Computed values

Within r²SCAN+rVV10, LaY3Se4 [Pm-3m, no. 221] is found to have a mean Bader basin volume V_Bader of La of 21.3 Å3, a mean Bader basin volume V_Bader of Y of 16.8 Å3 and a mean Bader basin volume V_Bader of Se of 31.8 Å3.
Within r²SCAN+rVV10, C32H26O8 [P-1, no. 2] is found to have a mean Bader basin volume V_Bader of C of 9.6 Å3, a mean Bader basin volume V_Bader of H of 6.3 Å3 and a mean Bader basin volume V_Bader of O of 14.7 Å3.
Mg6AgGa5 [Cmmm, no. 65] was studied in DFT (r2SCAN), where its mean Bader basin volume V_Bader of Mg equals 6.6 Å3, its mean Bader basin volume V_Bader of Ag equals 30.4 Å3 and its mean Bader basin volume V_Bader of Ga equals 30.0 Å3.
Li4Y3VO8 [C2] was studied in r²SCAN+U, where its mean Bader basin volume V_Bader of Li equals 3.4 Å3, its mean Bader basin volume V_Bader of Y equals 12.1 Å3, its mean Bader basin volume V_Bader of V equals 8.3 Å3 and its mean Bader basin volume V_Bader of O equals 16.1 Å3.
NaBa3RhO6 [R-3c] was studied in DFT (r2SCAN), where its mean Bader basin volume V_Bader of Na equals 8.4 Å3, its mean Bader basin volume V_Bader of Ba equals 23.4 Å3, its mean Bader basin volume V_Bader of Rh equals 10.2 Å3 and its mean Bader basin volume V_Bader of O equals 14.4 Å3.
Y3Ir6P5 [Pmmn, no. 59] was studied in DFT (r2SCAN), where its mean Bader basin volume V_Bader of Y equals 13.8 Å3, its mean Bader basin volume V_Bader of Ir equals 18.6 Å3 and its mean Bader basin volume V_Bader of P equals 15.1 Å3.
FeTa2F12 [P-1, no. 2] was studied in r²SCAN+U+rVV10, where its mean Bader basin volume V_Bader of Fe equals 9.5 Å3, its mean Bader basin volume V_Bader of Ta equals 8.7 Å3 and its mean Bader basin volume V_Bader of F equals 14.4 Å3.
Y3IrC4 [Immm, no. 71] was studied in DFT (r2SCAN), where its mean Bader basin volume V_Bader of Y equals 13.8 Å3, its mean Bader basin volume V_Bader of Ir equals 18.9 Å3 and its mean Bader basin volume V_Bader of C equals 12.8 Å3.
Sr3CaPa2P6 [C2/m, no. 12] was studied in r²SCAN+rVV10, where its mean Bader basin volume V_Bader of Sr equals 19.3 Å3, its mean Bader basin volume V_Bader of Ca equals 13.9 Å3, its mean Bader basin volume V_Bader of Pa equals 20.5 Å3 and its mean Bader basin volume V_Bader of P equals 33.1 Å3.
Ba4CaF10 [I4/m, no. 87] was studied in DFT (r2SCAN), where its mean Bader basin volume V_Bader of Ba equals 23.9 Å3, its mean Bader basin volume V_Bader of Ca equals 12.4 Å3 and its mean Bader basin volume V_Bader of F equals 16.1 Å3.
Within DFT (r2SCAN), FrAuGa [Cmce, no. 64] is found to have a mean Bader basin volume V_Bader of Fr of 47.2 Å3, a mean Bader basin volume V_Bader of Au of 38.1 Å3 and a mean Bader basin volume V_Bader of Ga of 24.2 Å3.
LaIr4B4 [P4_2/n, no. 86] was studied in DFT (r2SCAN), where its mean Bader basin volume V_Bader of La equals 19.3 Å3, its mean Bader basin volume V_Bader of Ir equals 17.5 Å3 and its mean Bader basin volume V_Bader of B equals 7.2 Å3.